Formula & Symmetry & Functional & Result \\
\hline
Na$_{2}$SrMnBr$_{6}$ & R3, #146 & HSE06 & sizes of the largest moments within atomic spheres (Mn) 4.58 μB \\
Bi$_{2}$MnRuO$_{8}$ & Cmmm, #65 & HSE06 & sizes of the largest moments within atomic spheres (Mn) 3.55 μB; sizes of the largest moments within atomic spheres (Ru) 1.16 μB \\
Cu$_{2}$NiMn$_{3}$(PO$_{4}$)$_{6}$ & P1, #1 & HSE06 & sizes of the largest moments within atomic spheres (Mn) 2.57 μB; sizes of the largest moments within atomic spheres (Ni) 1.73 μB; sizes of the largest moments within atomic spheres (Cu) 0.82 μB \\
Li4CoMnO6 & C2 & HSE06 & sizes of the largest moments within atomic spheres (Mn) 2.60 μB; sizes of the largest moments within atomic spheres (Co) 0.97 μB \\
CoPdRh2O6 & Cmmm & HSE06 & sizes of the largest moments within atomic spheres (Co) 2.62 μB; sizes of the largest moments within atomic spheres (Rh) 0.43 μB; sizes of the largest moments within atomic spheres (Pd) 0.19 μB \\
PaCBr & C2/m & HSE06 & sizes of the largest moments within atomic spheres (Pa) 0.43 μB \\
BiGaCrO$_{5}$ & C2/c, #15 & HSE06 & sizes of the largest moments within atomic spheres (Cr) 1.74 μB; sizes of the largest moments within atomic spheres (O) 0.11 μB \\
CsCrPuCl6 & C2 & HSE06 & sizes of the largest moments within atomic spheres (Pu) 4.68 μB; sizes of the largest moments within atomic spheres (Cr) 3.45 μB \\
SrLaNiO$_{4}$ & Cmcm, #63 & HSE06 & sizes of the largest moments within atomic spheres (Ni) 1.18 μB \\
CrTi$_{3}$Sb$_{2}$(PO$_{4}$)$_{6}$ & P1, #1 & HSE06 & sizes of the largest moments within atomic spheres (Cr) 2.38 μB; sizes of the largest moments within atomic spheres (Ti) 0.71 μB; sizes of the largest moments within atomic spheres (Sb) 0.36 μB \\
FeTiAsO6 & P-31c & HSE06 & sizes of the largest moments within atomic spheres (Fe) 4.14 μB \\
Cu$_{2}$Mn$_{2}$O$_{7}$ & C2/c, #15 & HSE06 & sizes of the largest moments within atomic spheres (Mn) 1.48 μB; sizes of the largest moments within atomic spheres (Cu) 0.73 μB \\
Rb$_{2}$PdRh$_{2}$S$_{4}$ & Fmmm, #69 & HSE06 & sizes of the largest moments within atomic spheres (Rh) 0.70 μB \\
Th$_{6}$BCl$_{15}$ & Im-3m, #229 & HSE06 & sizes of the largest moments within atomic spheres (B) 0.10 μB \\
BaNiF5 & P212121 & HSE06 & sizes of the largest moments within atomic spheres (Ni) 0.87 μB \\
Sr$_{3}$AtO$_{7}$ & Cm, #8 & HSE06 & sizes of the largest moments within atomic spheres (O) 0.85 μB \\